Simulation summary

formula & symmetry & theory & result \\
\hline
CPb$_{3}$ & #156 & WC & unit-cell volume 321.5 Å³; number of atoms in the cell 12 \\
Sr3PbO4 & Pm-3m & DFT-HSE06 & unit cell volume 137.8 Å³; number of formula units Z 1 \\
Nb9O8N & P4/mmm & DFT-r2SCAN & unit cell volume (Z = 1) 225.4 Å³ \\
As$_{3}$SbTe$_{6}$ & #11 & r²SCAN+rVV10 & cell volume (20 atoms) 626.0 Å³; volume per atom 31.30 Å³ \\
Mo$_{8}$Nb$_{2}$Ta & #12 & r²SCAN+rVV10 & cell volume V 353.9 Å³; number of atoms in the cell 22 \\
HfZrTi2Mo2N6 & Pm & MACE-MPA-0 (machine-learned potential) & unit-cell volume 128.6 Å³; number of formula units Z 1 \\
O$_{5}$Sc$_{2}$V & #1 & DFT-r2SCAN & cell volume 440.0 Å³; number of atoms in the cell 40 \\
Co$_{2}$Cu$_{2}$Ni$_{3}$ & #8 & DFT-PBEsol & cell volume 149.0 Å³; number of atoms in the cell 14 \\
Au$_{5}$NbV$_{4}$ & #123 & DFT-PBEsol & unit-cell volume (10 atoms) 152.4 Å³; volume per atom 15.24 Å³ \\
Y2Cu3Zn2 & C2/m & DFT-r2SCAN & volume of the unit cell 246.0 Å³; number of atoms in the cell 14 \\
AlAu$_{4}$ & #166 & PET-OMat-S (machine-learned potential) & unit cell volume (hexagonal axes, 15 atoms) 266.8 Å³ \\
RhSm & #221 & DFT-r2SCAN & cell volume V (Z = 1) 42.14 Å³ \\
I$_{4}$InK$_{2}$Rb & #10 & r²SCAN+rVV10 & unit cell volume (8 atoms) 352.2 Å³; volume per atom 44.02 Å³ \\
ZrAgZn & P-6m2 & DFT-r2SCAN & conventional cell volume (Z = 1) 53.11 Å³ \\
Nb4AsP3 & Cm & PET-OMat-S (machine-learned potential) & cell volume V 265.5 Å³; number of formula units Z 2 \\
Mo$_{2}$PtSe$_{2}$Te$_{4}$ & #187 & r²SCAN+rVV10 & unit cell volume (Z = 1) 228.3 Å³ \\
triclinic PbHg₂MgTe₃S & P1, #1 & DFT-PBEsol & unit cell volume 252.8 Å³; number of formula units Z 1 \\
CoCuNb & #74 & DFT-PBEsol & volume of the conventional unit cell 152.9 Å³; number of formula units Z 4 \\
B2 AgLi & - & DFT-r2SCAN & cell volume (2 atoms) 31.31 Å³; volume per atom 15.65 Å³ \\
Ni6Ga3Al & P21/m & DFT-r2SCAN & unit cell volume 231.2 Å³; number of formula units Z 2 \\
GeSi$_{3}$ & #115 & DFT-PBEsol & unit-cell volume 82.51 Å³; number of formula units Z 1; volume per atom 20.63 Å³ \\
GeIr$_{3}$ & #140 & rSCAN & unit-cell volume (Z = 4) 229.5 Å³ \\
BaNb$_{2}$O$_{8}$Sr$_{2}$ & #160 & DFT-r2SCAN & unit cell volume (hexagonal axes) 639.2 Å³; number of atoms in the cell 39 \\
IrSeBr & F-43m & r²SCAN+D4 & cell volume V (48 atoms) 1170 Å³ \\